DFT results

r2SCAN+rVV10 predicts that orthorhombic Ge(N2H6)F6·H2O (No. 62) has a volume of the unit cell of 577.4 Å³ and a number of formula units Z of 4.
PBE+U predicts that orthorhombic F4 Fe1 Mg2 O1 (No. 63) has a unit cell volume (Z = 4) of 403.5 Å³.
DFT (LDA) gives SrAl4 (I4/mmm) a conventional cell volume (Z = 2) of 211.9 Å³.
GAM gives tetragonal Mg2 N2 Zn1 (No. 139) a unit cell volume of 124.8 Å³ and a number of atoms in the cell of 10.
SevenNet-0 (machine-learned potential) predicts that rhombohedral Hg2 Se1 Te4 Zn3 (No. 160) has a cell volume (hexagonal axes) of 932.2 Å³, a number of atoms in the cell of 30 and a volume per atom of 31.07 Å³.
DFT-PBEsol gives Fe3Se4 (C2/m) a unit cell volume of 213.3 Å³ and a number of formula units Z of 2.
PBE+D4 predicts that rutile-type MgH2 has a volume of the unit cell of 59.42 Å³ and a number of formula units Z of 2.
rev-vdW-DF2 predicts that cubic Pt1 Ru3 (No. 221) has a cell volume V of 55.77 Å³, a number of atoms in the cell of 4 and a volume per atom of 13.94 Å³.